Compound  Space group  System  Theory  Remark  Result
cubic boron arsenide  F-43m, no. 216  boron–arsenic divacancy (V(B)–V(As))  HSE06  v_As–v_B(-1) can rearrange into a lower defect; v_As–v_B can rearrange into a lower defect; v_As(0) can rearrange into a lower defect  Eb (EF = Ev + Eg/2, > 0 is attractive) 2.62 eV
BN  F-43m  Be on B's site next to interstitial H  HSE06  -  Eb (Be(B)′ + H(i)• ⇌ (Be(B)–H(i))×, > 0 is attractive) 1.79 eV; Eb (Be(B)′ + H(i)′ ⇌ (Be(B)–H(i))′′, > 0 is attractive) -0.30 eV
m-zirconia  -  vacancy–Ti complex (V(Zr)–Ti(Zr))  HSE06  the host may rearrange around Ti_Zr–v_Zr(0); Ti_Zr–v_Zr can rearrange into a lower defect; the host may rearrange around v_Zr(0); v_Zr can rearrange into a lower defect  Eb (neutral defects, > 0 is attractive) 0.44 eV
2H-tungsten diselenide  -  Re–P complex (Re(W)–P(Se))  r²SCAN  the donor level of Re_W is probably too deep  Eb (P(Se)′ + Re(W)• ⇌ (P(Se)–Re(W))×, > 0 is attractive) 0.61 eV
baddeleyite-type hafnium oxide  -  F–Mg complex (F(i)–Mg(Hf))  PBE0  Mg_Hf–F_i(-1) can rearrange into a lower defect; Mg_Hf–F_i can rearrange into a lower defect; F_i can rearrange into a lower defect  Eb (Mg(Hf)× + F(i)′ ⇌ (Mg(Hf)–F(i))′, > 0 is attractive) 1.62 eV
c-silicon  -  S–In complex (S(Si)–In(Si))  r²SCAN  -  Eb (In(Si)′ + S(Si)•• ⇌ (In(Si)–S(Si))•, > 0 is attractive) 1.72 eV; Eb (In(Si)′ + S(Si)• ⇌ (In(Si)–S(Si))×, > 0 is attractive) 1.32 eV
beta-silicon nitride  -  O–Ge complex (O(i)–Ge(Si))  r²SCAN  -  Eb (Ge(Si)× + O(i)× ⇌ (Ge(Si)–O(i))×, > 0 is attractive) 0.01 eV
corundum (alumina)  -  Cu–La complex (Cu(i)–La(Al))  PBE0  the host may rearrange around La_Al–Cu_i(-1); the host may rearrange around Cu_i(-1)  Eb (La(Al)× + Cu(i)′ ⇌ (La(Al)–Cu(i))′, > 0 is attractive) 0.75 eV
wurtzite aluminum nitride  -  Zn–Ti complex (Zn(Al)–Ti(Al))  HSE06  -  Eb (Ti(Al)• + Zn(Al)× ⇌ (Ti(Al)–Zn(Al))•, > 0 is attractive) 0.18 eV; Eb (Ti(Al)• + Zn(Al)′ ⇌ (Ti(Al)–Zn(Al))×, > 0 is attractive) 0.68 eV; Eb (Ti(Al)× + Zn(Al)′ ⇌ (Ti(Al)–Zn(Al))′, > 0 is attractive) 0.14 eV
zinc blende gallium arsenide  -  Zn–As complex (Zn(Ga)–As(Ga))  r²SCAN  -  Eb (As(Ga)•• + Zn(Ga)′ ⇌ (As(Ga)–Zn(Ga))•, > 0 is attractive) 0.57 eV; Eb (As(Ga)• + Zn(Ga)′ ⇌ (As(Ga)–Zn(Ga))×, > 0 is attractive) 0.30 eV; Eb (As(Ga)× + Zn(Ga)′ ⇌ (As(Ga)–Zn(Ga))′, > 0 is attractive) 0.05 eV
tungstenite (tungsten disulfide)  P63/mmc, no. 194  H–C complex (H(i)–C(S))  r²SCAN  -  Eb (C(S)′ + H(i)× ⇌ (C(S)–H(i))′, > 0 is attractive) 3.85 eV
fluorite calcium fluoride  -  Y–Na complex (Y(Ca)–Na(Ca))  PBE0  -  Eb (Na(Ca)× + Y(Ca)• ⇌ (Na(Ca)–Y(Ca))•, > 0 is attractive) 0.20 eV; Eb (Na(Ca)′ + Y(Ca)• ⇌ (Na(Ca)–Y(Ca))×, > 0 is attractive) 0.56 eV
hexagonal gallium nitride  -  Ga–Zn complex (Ga(i)–Zn(Ga))  HSE06  Zn_Ga–Ga_i(0) has rearranged away from the named sites  Eb (n-type limit, EF = Ec, > 0 is attractive) 1.17 eV; Eb (neutral defects, > 0 is attractive) 4.03 eV
wurtzite zinc oxide  -  Mg–Al complex (Mg(Zn)–Al(Zn))  PBE0  -  Eb (Al(Zn)• + Mg(Zn)× ⇌ (Al(Zn)–Mg(Zn))•, > 0 is attractive) 0.00 eV
3C-silicon carbide  -  H–B complex (H(i)–B(C))  r²SCAN  -  Eb (B(C)× + H(i)• ⇌ (B(C)–H(i))•, > 0 is attractive) 1.18 eV; Eb (B(C)′ + H(i)• ⇌ (B(C)–H(i))×, > 0 is attractive) 1.71 eV
cubic scandium oxide  -  N–Mg complex (N(O)–Mg(Sc))  PBE0  -  Eb (Mg(Sc)′ + N(O)•••• ⇌ (Mg(Sc)–N(O))•••, > 0 is attractive) 1.63 eV; Eb (Mg(Sc)′ + N(O)••• ⇌ (Mg(Sc)–N(O))••, > 0 is attractive) 1.85 eV; Eb (Mg(Sc)′ + N(O)•• ⇌ (Mg(Sc)–N(O))•, > 0 is attractive) 0.83 eV; Eb (Mg(Sc)′ + N(O)• ⇌ (Mg(Sc)–N(O))×, > 0 is attractive) 0.48 eV; Eb (Mg(Sc)′ + N(O)× ⇌ (Mg(Sc)–N(O))′, > 0 is attractive) 0.08 eV; Eb (Mg(Sc)′ + N(O)′ ⇌ (Mg(Sc)–N(O))′′, > 0 is attractive) -0.57 eV